Computed values

Dy2O3 (dysprosium oxide) (space group Ia-3) by the Bethe-Salpeter equation (on r²SCAN's bands) → Bethe-Salpeter binding energy E_b of the first singlet exciton 0.427 eV, singlet–triplet energy gap ΔE_ST 43.8 meV, oscillator strength of the first bright exciton along its strongest polarization direction 1.0 per nm³, total oscillator strength of the lowest bright exciton 0.96 per nm³, energy of the first non-dark singlet exciton relative to the lowest singlet 0.000 meV, energy separation from S_1 to the first bright excitonic state 0.000 meV
Cl12CoSc7 (space group R-3) by the Bethe-Salpeter equation (on r²SCAN's bands) → Bethe-Salpeter binding energy E_b of the first singlet exciton 0.328 eV, singlet–triplet energy gap ΔE_ST 26.8 meV, oscillator strength of the first bright exciton along its strongest polarization direction 1.9 per nm³, total oscillator strength of the lowest bright exciton 0.62 per nm³, energy of the first non-dark singlet exciton relative to the lowest singlet 28 meV, energy separation from S_1 to the first bright excitonic state 106 meV